IrGeP (Pmn2$_{1}$) / GAM / volume of the unit cell (6 atoms) 96.19 Å³
cubic Ca$_{2}$Sn / r2SCAN / unit-cell volume 429.4 Å³ / number of formula units Z 4 / volume per atom 35.78 Å³